compound & symmetry & theory & remark & formation energy [eV per atom] & measured \\
\hline
Cd1 Mg1 S1 Te1 & R3m, #160 & r2SCAN & - & -0.95 & - \\
nickel monotelluride (NiTe) & P4/nmm, #129 & r²SCAN+rVV10 & - & -0.17 & NiTe (NiAs type, P63/mmc): formation enthalpy = -8.52 kcal/mol, or -0.185 eV/atom (298 K) \\
Ag1 Cl6 In1 Mn1 & P42nm, #102 & r²SCAN+U & - & -1.27 & - \\
Ba3 Nb6 O26 Si4 & P-62m, #189 & r2SCAN & - & -3.10 & - \\
Ba3 O7 U2 & C2, #5 & r²SCAN+U & - & -3.31 & - \\
A15 Mo3Ge & - & r2SCAN & - & -0.16 & formation enthalpy = -0.0544 eV/atom \\
Mo1 Ni1 Si3 Zr1 & Amm2, #38 & WC & doubtful: it includes the strain energy of another functional's geometry & -0.50 & - \\
SbScSeSTe & Cm & SevenNet-l3i5+D3(BJ) (machine-learned potential) & - & -0.95 & - \\
barium diazenide (BaN2) & C2/c, #15 & r²SCAN+rVV10 & - & -0.76 & formation enthalpy = -41 kcal/mol (298 K) \\
Ba4N2FBr & R-3m & r²SCAN+SOC & - & -1.73 & - \\
Au1 Sr1 Zn3 & I4mm, #107 & r2SCAN & - & -0.41 & - \\
Ba1 Hg1 O2 & P63/mmc, #194 & HSE06 & - & -1.66 & - \\
As1 Cs1 F6 Fe1 & C2, #5 & r²SCAN+U & - & -2.47 & - \\
Si1 V1 & P213, #198 & MS2 & - & -0.37 & - \\
Au2 K2 Se4 U1 & C2/m, #12 & r²SCAN+rVV10 & - & -1.05 & - \\
Mn2 O6 Si1 & Pbcn, #60 & HSE06 & - & -1.96 & - \\